We ran DFT-r2SCAN on SrRhGe3 (I4mm) and found that its width of hyperbolic range is 0.00 eV and its mean interband ε2 from 800 to 2500 nm is 47.
We ran DFT-r2SCAN on AlHfMg14 (Amm2) and found that its width of hyperbolic range is 0.00 eV and its mean interband ε2 from 800 to 2500 nm is 77.
When Y4AsTe3 (I4/mmm) is calculated with r2SCAN+rVV10, the width of hyperbolic range is 0.00 eV and the mean interband ε2 from 800 to 2500 nm is 14.
We ran DFT-r2SCAN on BaMg9Au2 (I41/amd) and found that its width of hyperbolic range is 0.00 eV and its mean interband ε2 from 800 to 2500 nm is 55.
When LaCu3In2 (Cmmm) is calculated with DFT-r2SCAN, the width of hyperbolic range is 0.00 eV and the mean interband ε2 from 800 to 2500 nm is 31.
We ran r2SCAN+rVV10 on BiSn (I-4m2) and found that its width of hyperbolic range is 0.00 eV and its mean interband ε2 from 800 to 2500 nm is 56.
We ran DFT-r2SCAN on CrRh5Pd2 (I4/mmm) and found that its width of hyperbolic range is 0.00 eV and its mean interband ε2 from 800 to 2500 nm is 80.
We ran DFT-r2SCAN on Pt15Zn4Sb (P4/mmm) and found that its width of hyperbolic range is 0.00 eV and its mean interband ε2 from 800 to 2500 nm is 46.
We ran DFT-r2SCAN on Zn2Pt4Hf3 (C2/m) and found that its width of hyperbolic range is 0.00 eV and its mean interband ε2 from 800 to 2500 nm is 39.
When Sr3Pd2Pt2Ga4 (P-3m1) is calculated with DFT-r2SCAN, the width of hyperbolic range is 0.00 eV and the mean interband ε2 from 800 to 2500 nm is 18.
We ran DFT-r2SCAN on Mg5ZnIn6 (Immm) and found that its width of hyperbolic range is 0.00 eV and its mean interband ε2 from 800 to 2500 nm is 37.
When SrZn2In2 (I4/mmm) is calculated with DFT-r2SCAN, the width of hyperbolic range is 0.00 eV and the mean interband ε2 from 800 to 2500 nm is 19.